First-principles data

When holes in SrZr2F10 (C2/c) is calculated with r²SCAN + SOC (remark: The holes are so heavy that they may hop rather than move in bands, which the calculation assumes), the Seebeck coefficient at 300 K (doping 1e+18 per cm³) is 765 μV/K, the Seebeck coefficient at 300 K (doping 1e+19 per cm³) is 566 μV/K, the Seebeck coefficient at 300 K (doping 1e+20 per cm³) is 369 μV/K and the Seebeck coefficient at 300 K (doping 1e+21 per cm³) is 174 μV/K.

We ran HSE06 + SOC on holes in Sr6ScAlB6O18 (R-3) (remark: The holes are so heavy that they may hop rather than move in bands, which the calculation assumes) and found that its Seebeck coefficient at 300 K (doping 1e+18 per cm³) is 791 μV/K, its Seebeck coefficient at 300 K (doping 1e+19 per cm³) is 592 μV/K, its Seebeck coefficient at 300 K (doping 1e+20 per cm³) is 394 μV/K and its Seebeck coefficient at 300 K (doping 1e+21 per cm³) is 196 μV/K.

When electrons in Ag6SiO4(SO4) (I41/amd) is calculated with r²SCAN + SOC (remark: The undoped crystal's own electrons and holes change the coefficient by 10 μV/K or more up to 10¹⁹ per cm³ at 300 K, up to 10²⁰ at 600 K and up to 10²⁰ at 900 K, and the second set's often at heavier doping and lower temperature too. Those values hang on the gap, and on giving electrons and holes the same relaxation time. r2SCAN usually makes a gap too narrow. HSE06 gives these bands a gap of 0.90 eV), the Seebeck coefficient at 300 K (doping 1e+18 per cm³) is -112 μV/K, the Seebeck coefficient at 300 K (doping 1e+19 per cm³) is -207 μV/K and the Seebeck coefficient at 300 K (doping 1e+20 per cm³) is -89 μV/K.

When electrons in Sr4Hf3TiO12 (P-1) is calculated with HSE06 + SOC, the Seebeck coefficient at 300 K (doping 1e+18 per cm³) is -539 μV/K, the Seebeck coefficient at 300 K (doping 1e+19 per cm³) is -341 μV/K, the Seebeck coefficient at 300 K (doping 1e+20 per cm³) is -146 μV/K and the Seebeck coefficient at 300 K (doping 1e+21 per cm³) is -20 μV/K.

When holes in TaSr3LiO6 (R-3c) is calculated with r²SCAN + SOC, the Seebeck coefficient at 300 K (doping 1e+18 per cm³) is 729 μV/K, the Seebeck coefficient at 300 K (doping 1e+19 per cm³) is 531 μV/K, the Seebeck coefficient at 300 K (doping 1e+20 per cm³) is 334 μV/K and the Seebeck coefficient at 300 K (doping 1e+21 per cm³) is 148 μV/K.

We ran r²SCAN + SOC on holes in Tl3SbS3 (R3m) (remark: The undoped crystal's own electrons and holes change the coefficient by 10 μV/K or more up to 10¹⁸ per cm³ at 900 K, and the second set's often at heavier doping and lower temperature too. Those values hang on the gap, and on giving electrons and holes the same relaxation time. r2SCAN usually makes a gap too narrow. HSE06 gives these bands a gap of 1.58 eV) and found that its Seebeck coefficient at 300 K (doping 1e+18 per cm³) is 531 μV/K, its Seebeck coefficient at 300 K (doping 1e+19 per cm³) is 336 μV/K, its Seebeck coefficient at 300 K (doping 1e+20 per cm³) is 165 μV/K and its Seebeck coefficient at 300 K (doping 1e+21 per cm³) is 87 μV/K.

We ran r²SCAN + SOC on holes in alpha-AlLiH4 and found that its Seebeck coefficient at 300 K (doping 1e+18 per cm³) is 573 μV/K, its Seebeck coefficient at 300 K (doping 1e+19 per cm³) is 376 μV/K, its Seebeck coefficient at 300 K (doping 1e+20 per cm³) is 188 μV/K and its Seebeck coefficient at 300 K (doping 1e+21 per cm³) is 52 μV/K.

We ran r²SCAN + SOC on electrons in AuCu2SbS4 (I-42m) (remark: The undoped crystal's own electrons and holes change the coefficient by 10 μV/K or more up to 10²⁰ per cm³ at 300 K, up to 10²⁰ at 600 K and up to 10²¹ at 900 K, and the second set's often at heavier doping and lower temperature too. Those values, of which some even have their sign reversed, hang on the overlap, and on giving electrons and holes the same relaxation time. r2SCAN can close a real gap. HSE06 gives these bands a gap of 0.34 eV) and found that its Seebeck coefficient at 300 K (doping 1e+18 per cm³) is 0 μV/K, its Seebeck coefficient at 300 K (doping 1e+19 per cm³) is -13 μV/K, its Seebeck coefficient at 300 K (doping 1e+20 per cm³) is -79 μV/K and its Seebeck coefficient at 300 K (doping 1e+21 per cm³) is -30 μV/K.